DFT results

r2SCAN meta-GGA predicts that VPd2Pt in P4/mmm has an E_hull of 21 meV/atom, a cohesive energy Ec of 5.01 eV/atom, a D(EF) of 0.95 per eV per atom, a band-structure Sommerfeld coefficient γ_band of 8.96 mJ/(mol K²), a ρ of 12.99 g cm⁻³ and a spin-orbit-corrected formation energy per atom of -0.366 eV/atom. r2SCAN meta-GGA predicts that orthorhombic Pt2TiAl in Pmmm, #47 has an E_hull of 15 meV/atom, a cohesive energy Ec of 5.95 eV/atom, a D(EF) of 0.38 per eV per atom, a band-structure Sommerfeld coefficient γ_band of 3.60 mJ/(mol K²), a ρ of 12.93 g cm⁻³ and a spin-orbit-corrected formation energy per atom of -1.020 eV/atom. r2SCAN meta-GGA gives Hf4SnSi in P4/mcc an E_hull of 61 meV/atom, a cohesive energy Ec of 6.11 eV/atom, a D(EF) of 0.37 per eV per atom, a band-structure Sommerfeld coefficient γ_band of 5.16 mJ/(mol K²), a ρ of 11.73 g cm⁻³ and a spin-orbit-corrected formation energy per atom of -0.551 eV/atom. r2SCAN meta-GGA predicts that LaGa6 in P4/nbm has an E_hull of 15 meV/atom, a cohesive energy Ec of 3.40 eV/atom, a D(EF) of 0.17 per eV per atom, a band-structure Sommerfeld coefficient γ_band of 2.80 mJ/(mol K²) and a ρ of 6.50 g cm⁻³. r2SCAN meta-GGA predicts that HfZrSb in I4/mmm has an E_hull of 61 meV/atom, a cohesive energy Ec of 5.45 eV/atom, a D(EF) of 0.57 per eV per atom, a band-structure Sommerfeld coefficient γ_band of 4.05 mJ/(mol K²), a ρ of 9.73 g cm⁻³ and a spin-orbit-corrected formation energy per atom of -0.589 eV/atom. r2SCAN meta-GGA gives tetragonal CrMnIr6 in P4/mmm, #123 an E_hull of 5 meV/atom, a cohesive energy Ec of 6.43 eV/atom, a D(EF) of 0.75 per eV per atom, a band-structure Sommerfeld coefficient γ_band of 14.24 mJ/(mol K²), a ρ of 18.93 g cm⁻³ and a spin-orbit-corrected formation energy per atom of -0.250 eV/atom. r2SCAN meta-GGA predicts that tetragonal PtCu4Au5 in P4/mmm, #123 has an E_hull of 43 meV/atom, a cohesive energy Ec of 3.88 eV/atom, a D(EF) of 0.32 per eV per atom, a band-structure Sommerfeld coefficient γ_band of 7.5 mJ/(mol K²), a ρ of 16.01 g cm⁻³ and a spin-orbit-corrected formation energy per atom of -0.048 eV/atom. r²SCAN+rVV10 gives orthorhombic Nb2NiS5 in Cmcm, #63 an E_hull of 43 meV/atom, a cohesive energy Ec of 5.27 eV/atom, a D(EF) of 0.14 per eV per atom, a band-structure Sommerfeld coefficient γ_band of 2.64 mJ/(mol K²) and a ρ of 4.27 g cm⁻³. r²SCAN+rVV10 predicts that monoclinic SrCeCuSe4 in P21/m, #11 has an E_hull of 8 meV/atom, a cohesive energy Ec of 4.58 eV/atom, a D(EF) of 0.52 per eV per atom, a band-structure Sommerfeld coefficient γ_band of 8.54 mJ/(mol K²) and a ρ of 5.89 g cm⁻³. r2SCAN meta-GGA gives hexagonal Lu5Tl3 in P63/mcm, #193 an E_hull of 0.0 meV/atom, a cohesive energy Ec of 3.85 eV/atom, a D(EF) of 0.98 per eV per atom, a band-structure Sommerfeld coefficient γ_band of 18.48 mJ/(mol K²), a ρ of 11.51 g cm⁻³ and a spin-orbit-corrected formation energy per atom of -0.418 eV/atom. r2SCAN meta-GGA predicts that monoclinic Y2RuGe in P21/m, #11 has an E_hull of 70 meV/atom, a cohesive energy Ec of 5.26 eV/atom, a D(EF) of 0.46 per eV per atom, a band-structure Sommerfeld coefficient γ_band of 4.36 mJ/(mol K²) and a ρ of 6.56 g cm⁻³. r2SCAN meta-GGA gives tetragonal Zr5Fe2Sb in I4/mcm, #140 an E_hull of 127 meV/atom, a cohesive energy Ec of 5.28 eV/atom, a D(EF) of 0.82 per eV per atom, a band-structure Sommerfeld coefficient γ_band of 15.52 mJ/(mol K²), a ρ of 7.05 g cm⁻³ and a spin-orbit-corrected formation energy per atom of -0.237 eV/atom.